Calculated properties

C<sub>10</sub>H<sub>10</sub>Cl<sub>2</sub>N<sub>2</sub>OS (space group P-1)
functional: r²SCAN+rVV10 shifted to the HSE06 gap
direct absorption onset at α = 1 μm⁻¹: 3.67 eV
computed absorption edge offset above E<sub>g</sub>: 0.05 eV
direct absorption onset at α = 10 μm⁻¹: 3.79 eV
coefficient of direct absorption for 589 nm light: 0.00 per μm
limiting efficiency of a 0.5-micrometre-thick solar cell based on the direct absorption spectrum: 0.7 %

Br1 Cl1 Hg1 (space group P2<sub>1</sub>/m)
functional: r²SCAN+rVV10 shifted to the HSE06 gap
direct absorption onset at α = 1 μm⁻¹: 3.73 eV
computed absorption edge offset above E<sub>g</sub>: 0.37 eV
direct absorption onset at α = 10 μm⁻¹: 4.43 eV
coefficient of direct absorption for 589 nm light: 0.00 per μm
limiting efficiency of a 0.5-micrometre-thick solar cell based on the direct absorption spectrum: 0.5 %